First-principles data

SrMnF₆ in P3̄1c by r2SCAN+U => energy above the convex hull 31 meV/atom, D_calc 3.68 g/cm3; vs experiment: SrMnF6 (BaGeF6 type, R-3m): density = 4.43 g/cm³ (powder, X-ray density)
ScMgAl₂ in P4₂/mmc, (116) face by r2SCAN+rVV10 => workfunction 3.73 eV
strontium metaphosphate in P2₁ by r2SCAN+rVV10 => ΔE_f -2.76 eV atom⁻¹; vs experiment: SrP2O6 (phase not stated): formation enthalpy = -587.5 kcal/mol (derived from vapour pressure data, Knudsen effusion)
glassy Al₂₉.₁Ba₁₃.₇O₅₇.₃ by r2SCAN+rVV10 (remark: a learned potential made the glass) => material density 3.947 g/cm3, elastic modulus (E) 70.744 GPa, mean number of nearest neighbours around a cation 5.088, average bond length 2.239 Å, ΔE_form -3.243 eV atom⁻¹